Computed values

[DFT-r2SCAN] monoclinic Sc3Ni2Sn4 (space group C2/m, no. 12): imaginary part of the dielectric constant due to interband transitions at 0.5 eV = 37, imaginary part of the dielectric constant due to interband transitions at 0.75 eV = 33, imaginary part of the dielectric constant due to interband transitions at 1 eV = 25, imaginary part of the dielectric constant due to interband transitions at 1.25 eV = 25, imaginary part of the dielectric constant due to interband transitions at 1.5 eV = 20, imaginary part of the dielectric constant due to interband transitions at 2 eV = 18
[DFT-r2SCAN] YV2Ir2 (space group I4/mmm): Y-4d N(E_F) per eV per Y atom = 0.57, V-3d N(E_F) per eV per V atom = 0.61, Ir-5d N(E_F) per eV per Ir atom = 0.14